Computed values

DFT-r2SCAN predicts that orthorhombic ZrRuGe (zirconium ruthenium germanide) [No. 46] has an electrons per atom (filled shells, Zr 4d) of 3.0, a band centre from the Fermi level (filled shells, Zr 4d) of -2.61 eV, an electrons per atom (filled shells, Ru 4d) of 7.4, a band centre from the Fermi level (filled shells, Ru 4d) of -2.45 eV, an electrons per atom (filled shells, Ge 4s) of 1.3 and a band centre from the Fermi level (filled shells, Ge 4s) of -9.56 eV.
DFT-r2SCAN gives the (111) facet of cubic Y3GaN (yttrium gallium nitride) [No. 221] (Y3Ga termination above N) a work function of 3.6 eV.
DFT-r2SCAN gives tetragonal MgNb4Fe5Sb5 (magnesium niobium iron antimonide) [No. 82] a density of 7.94 g/cm³, an energy above competing phases of 113 meV/atom, a cohesive energy of 4.39 eV/atom and a states at Fermi level of 0.30 per eV per atom.
r2SCAN+U gives rhombohedral Li2CoSn3O8 (lithium cobalt tin oxide) [No. 166] a sizes of spin moments (with spin-orbit coupling, Co) of 2.62 μB.
r2SCAN+rVV10 gives triclinic Se2F [No. 1] (at 300 K) a lattice thermal conductivity within one 100 nm grain (a) of 0.46 W/(m K), a lattice thermal conductivity within one 100 nm grain (b) of 0.43 W/(m K) and a lattice thermal conductivity within one 100 nm grain (c) of 0.64 W/(m K).
DFT-r2SCAN predicts that non-crystalline Fe0.76Hf0.12B0.12 (remark: a learned potential made the glass) has a harmonic heat capacity (500 K) of 0.366 J/(g K) and a harmonic heat capacity (600 K) of 0.371 J/(g K).
DFT-r2SCAN predicts that monoclinic BaPtP2O8 [No. 12] (at 300 K) has a median speed (heat carriers along the best direction) of 2.1 km/s.
r2SCAN+rVV10 with HSE06 band edges predicts that a S monovacancy in monoclinic SnBiBS4 [No. 4] (site 2a at 0.1 0.48 0.92, in the growth that favours it most) (remark: further charges may be stable) has a formation energy with Fermi level in mid gap of 1.40 eV.
DFT-r2SCAN gives La3FeInS7 [P63] a highest phonon frequency of 366 cm-1, a highest longitudinal phonon frequency at gamma of 366 cm-1, a mean phonon frequency of 176 cm-1, a Debye temperature of the mean phonon frequency of 337 K, a widest phonon gap of 28 cm-1 and a zero point energy of 32.7 meV/atom.
r2SCAN+rVV10 predicts that Y3Ge5(011) (Fdd2) grown on SrBi2Ta2O9(100) (Cmc21) has a shortest distance across of 2.20 Å and an interface dipole of -2.22 eV.
PBE+D3 predicts that L12 CrPt3 [Pm-3m] has a spin moment of Cr of 2.67 μB and a spin moment of Pt of 0.04 μB. Experiment gives it an ordered moment of 2.22 μB (for Cr, 300 K, ordered alloy) and an ordered moment of 0.27 μB (Cu3Au (L1_2) type, for Pt, 298 K, antiparallel to Cr moment, neutron diffraction).
r2SCAN+rVV10 gives Nd2O2Te(103) (I4/mmm) grown on Ge(110) (Fd-3m), fit 2 a work of separation of 1.01 J/m², a shortest distance across of 1.89 Å and an interface dipole of -1.04 eV.
DFT-r2SCAN predicts that trigonal InAcTeO6 [No. 163] has an energy of formation of -2.2 eV per atom.
DFT-r2SCAN gives non-crystalline Co0.66Fe0.22B0.12 (remark: a learned potential made the glass) a density of 8.282 g/cm³, a mean coordination of 12.34, a mean bond length of 2.465 Å and a formation energy of 0.048 eV/atom.
r2SCAN+rVV10 predicts that the CdSnP2(110) (I-42d)/ZnSnAs2(110) (I-42d) heterointerface (remark: not checked against measurements) has a valence offset (film less substrate) of -0.39 eV and a conduction offset (film less substrate) of 0.17 eV.
r2SCAN+rVV10 predicts that Sr2IrP [Amm2] has a colour CIELAB (L*) of 71, a colour CIELAB (a*) of 0.00, a colour CIELAB (b*) of 0.00 and a colour CIELAB (C*) of 0.00.